Q: What does r²SCAN give for monoclinic VTeSe (P21/m)?
A: The unit-cell volume (6 atoms) is 143.4 Å³.

Q: What does r2SCAN+rVV10 give for tetragonal ordered Mg0.5Hg0.5In2Se4 (P-4)?
A: The cell volume V (14 atoms) is 397.0 Å³.

Task: estimate the r2SCAN+rVV10 result for In2HfI6 (P21/c).
Answer: volume of the conventional unit cell (18 atoms) 699.7 Å³ and volume per atom 38.87 Å³

Q: What does r2SCAN+rVV10 give for monoclinic Al2GaTe3 (C2/m)?
A: The unit cell volume is 751.2 Å³, the number of atoms in the cell is 24 and the volume per atom is 31.30 Å³.

Q: What does rev-vdW-DF2 give for Ge2Bi2Se5 (R3m)?
A: The unit cell volume (hexagonal axes) is 747.9 Å³, the number of formula units Z is 3 and the volume per atom is 27.70 Å³.

Task: estimate the r²SCAN result for orthorhombic Pd3Sr4Ge (Pmm2).
Answer: volume of the conventional unit cell 227.1 Å³, number of atoms in the cell 8 and volume per atom 28.39 Å³

Task: estimate the PET-OMat-S (machine-learned potential) result for monoclinic TiGeSi (C2/c).
Answer: cell volume 181.9 Å³ and number of formula units Z 4

Task: estimate the r2SCANh result for hexagonal CuLu3SiS7 (P63).
Answer: unit cell volume (24 atoms) 464.4 Å³

Q: What does r2SCAN+rVV10 give for orthorhombic potassium tetrafluorocuprate(II) (Cmce)?
A: The unit cell volume is 422.8 Å³ and the number of formula units Z is 4.

Q: What does r2SCAN+rVV10 give for TlBiPo2 (R-3m)?
A: The volume of the unit cell (hexagonal axes, Z = 3) is 439.1 Å³.

Task: estimate the SCAN result for rhombohedral ordered Sn0.25Ge0.375Si0.375 (R3m).
Answer: conventional cell volume (hexagonal axes) 590.3 Å³ and number of atoms in the cell 24

Q: What does r²SCAN give for orthorhombic GaTm3O6 (Cmc21)?
A: The cell volume V (Z = 4) is 503.2 Å³.

Task: estimate the r²SCAN result for tetragonal Ag3IrY4 (P4/mmm).
Answer: unit cell volume (Z = 1) 182.2 Å³

Task: estimate the PBEsol result for ZrPdAl (P63/mmc).
Answer: cell volume V (Z = 2) 103.9 Å³

Q: What does PET-MAD-S 1.6 (machine-learned potential) give for rutile-type tungsten(IV) oxide?
A: The unit cell volume is 65.97 Å³, the number of formula units Z is 2 and the volume per atom is 10.99 Å³.

Q: What does r2SCAN+rVV10 give for orthorhombic AgCsBTe2 (C222)?
A: The volume of the unit cell (20 atoms) is 646.6 Å³ and the volume per atom is 32.33 Å³.

Q: What does rVV10 give for dolomite (calcium magnesium dicarbonate)?
A: The unit cell volume (hexagonal axes) is 324.6 Å³ and the number of formula units Z is 3.

Task: estimate the r²SCAN result for orthorhombic Y3Si5ON9 (Pbcm).
Answer: unit cell volume 856.8 Å³ and number of atoms in the cell 72

Task: estimate the rev-vdW-DF2 result for orthorhombic tin(II) sulfate (Pnma).
Answer: unit cell volume 328.5 Å³, number of formula units Z 4 and volume per atom 13.69 Å³

Task: estimate the r2SCAN+rVV10 result for WAl2As4 (I-4).
Answer: conventional cell volume 335.3 Å³, number of formula units Z 2 and volume per atom 23.95 Å³

Task: estimate the rigid-ion Morse (force field) result for ZrGeO4 (Cmmm).
Answer: volume of the unit cell 132.7 Å³, number of formula units Z 2 and volume per atom 11.06 Å³

Q: What does PBEsol give for trigonal FePdTe2 (P-3m1)?
A: The unit cell volume (Z = 1) is 75.38 Å³.

Q: What does r²SCAN give for monoclinic Ru2BiBa3O9 (C2/c)?
A: The conventional cell volume is 906.6 Å³ and the number of formula units Z is 4.

Task: estimate the PBEsol result for Ru5Co4Ni (P4/m).
Answer: unit cell volume (10 atoms) 117.8 Å³ and volume per atom 11.78 Å³

Task: estimate the PBEsol result for hexagonal Ir2SrPbO6 (P-6m2).
Answer: conventional cell volume (Z = 1) 134.4 Å³

Q: What does B3LYP give for orthorhombic potassium dihydrogen orthovanadate (Fdd2)?
A: The volume of the unit cell is 917.1 Å³ and the number of atoms in the cell is 64.

Task: estimate the r²SCAN result for rhombohedral Ti3O2 (R-3m).
Answer: volume of the conventional unit cell (hexagonal axes) 168.5 Å³ and number of formula units Z 3

Q: What does r²SCAN give for Mn3Co (Cmcm)?
A: The volume of the conventional unit cell is 205.9 Å³ and the number of formula units Z is 4.

Task: estimate the r²SCAN result for monoclinic Ag2Y7CaGeSi6As3 (Cm).
Answer: cell volume (Z = 2) 887.2 Å³ and volume per atom 22.18 Å³

Task: estimate the r²SCAN result for trigonal MoAl (P3m1).
Answer: unit-cell volume 93.57 Å³, number of atoms in the cell 6 and volume per atom 15.59 Å³

Task: estimate the r²SCAN result for trigonal Mn2CaS3 (P-3m1).
Answer: unit cell volume (Z = 1) 116.0 Å³

Q: What does WC give for rhombohedral Pd3Se2 (R32)?
A: The conventional cell volume (hexagonal axes) is 280.0 Å³ and the number of formula units Z is 3.